First-principles data

compound & symmetry & system & functional & remark & result & experimental value \\
\hline
NbMoSn$_{2}$ & C2/m & - & DFT (r2SCAN) & - & ΔE$_{f}$ 0.0 eV per atom & - \\
orthorhombic BaPd(010) grown on monoclinic Ni$_{3}$Sn$_{4}$(001), coincidence cell 3 & - & - & r²SCAN+rVV10 & - & interface separation energy 1.22 J m⁻²; shortest film–substrate distance 2.66 Å; interfacial contact potential -2.26 eV & - \\
LaCuTe2 & P21/c & at 300 K & r²SCAN+rVV10 & - & κ$_{lat}$ 1.5 W/(m·K); κ$_{lat}$ without phonon-isotope scattering 1.5 W/(m·K); lattice thermal conductivity including grain-boundary scattering (100 nm grains) 1.1 W/(m·K); phonon thermal diffusivity D$_{ph}$ 1.0 mm²/s; ρc_v 1.46 MJ/(m³ K); anharmonic phonon linewidth as a percentage of phonon frequency (weighted by heat capacity) 3.4 & - \\
CsSm$_{2}$CuSe$_{4}$ & Cmcm & - & DFT (r2SCAN) & - & hole Fröhlich mass 0.71 m0; Fröhlich-model mass m* of conduction electrons 0.68 m0 & - \\
LaGaO3 & Imma & - & DFT (r2SCAN) & - & isotropic shear modulus μ (Hill approximation) 66.73 GPa; modulus of elasticity (Hill average) 178.7 GPa; Poisson's ratio (Voigt–Reuss–Hill average) 0.339; longitudinal sound velocity v$_{l}$ (polycrystalline) 6.170 km s⁻¹; speed of sound (shear waves, polycrystal) 3.044 km s⁻¹ & - \\
amorphous Fe45B27Co15Ta13 & - & - & DFT (r2SCAN) & a learned potential made the glass & constant-volume specific heat (harmonic approximation, 100 K) 0.181 J/g·K; constant-volume specific heat (harmonic approximation, 150 K) 0.251 J/g·K; constant-volume specific heat (harmonic approximation, 200 K) 0.295 J/g·K; constant-volume specific heat (harmonic approximation, 250 K) 0.325 J/g·K; constant-volume specific heat (harmonic approximation, 300 K) 0.344 J/g·K; constant-volume specific heat (harmonic approximation, 400 K) 0.368 J/g·K & - \\
Cu3NbSe2S2 & Cmm2 & Tb on Cu's site, site 4c at 0.25 0.25 0.48 & r²SCAN with HSE06 band edges & further charges may be stable & unpaired electron count excluding 4f shells at charge +2 0.00; unpaired electron count excluding 4f shells at charge +1 1; unpaired electron count excluding 4f shells at charge 0 0.00 & - \\
CaAu2AgZn2 & P-3m1 & -3% biaxial strain in the (0001) plane, other dimensions held & DFT (r2SCAN) & - & lowest Γ-point phonon frequency excluding acoustic modes (imaginary reported as negative) 67.65 cm^-1 & - \\
SrAg$_{2}$MgF$_{6}$ & P2$_{1}$/c & electrons & HSE06+SOC & - & Seebeck coefficient at 900 K and a carrier concentration of 1e+18 cm⁻³ -552 μV K⁻¹; Seebeck coefficient at 900 K and a carrier concentration of 1e+19 cm⁻³ -355 μV K⁻¹; Seebeck coefficient at 900 K and a carrier concentration of 1e+20 cm⁻³ -170 μV K⁻¹ & - \\
Cs3LiAg2Bi2 & C2/m & - & DFT (r2SCAN) & - & average volume per atom 40 Å³/atom & - \\
hausmannite (manganese(II,III) oxide) & - & - & r²SCAN+U & - & largest sphere-integrated spin magnetic moment 4.03 μB; avg. spin splitting (VBM − 1 eV to VBM) 0.038 eV; mean spin splitting ⟨ΔE$_{s}$⟩ of the empty bands (lowest 1 eV) 0.011 eV & ordered moment = 3.64 μB (hausmannite, for Mn, 4.7 K, octahedral B site) \\
C$_{4}$H$_{20}$B$_{4}$Cl$_{2}$N$_{2}$O$_{6}$ & P$\bar{1}$ & - & G0W0+BSE & - & exciton binding energy (lowest direct state) 2.466 eV; excitation energy of the lowest-lying bright excitonic state 5.348 eV; index of refraction n at a wavelength of 589 nm accounting for electron-hole attraction 1.576 & - \\
Sr2MgIn12 & P4/nbm & - & DFT (r2SCAN) & - & NN In–In separation 2.81 Å; distance between the nearest magnesium and indium atoms 2.92 Å; distance between the nearest strontium and indium atoms 3.59 Å & - \\
Ca$_{3}$LaSb$_{3}$ & P2$_{1}$3 & - & r²SCAN+rVV10 shifted to the HSE06 gap & - & coefficient of direct absorption for 589 nm light 34 per μm; ideal PCE at 0.5 μm absorber thickness (direct transitions only) 30.2 % & - \\
Li7In2 & P-3m1 & - & DFT (r2SCAN) & - & ΔE$_{f}$ -0.3 eV per atom & - \\
Y$_{2}$AuAl$_{2}$ & C2/m & - & DFT (r2SCAN) & - & volume-normalized absorption cross section of a small nanosphere in water (400–700 nm) 22 μm²/μm³; volume-normalized absorption cross section of a small nanosphere in water (700–1350 nm) 6.3 μm²/μm³ & - \\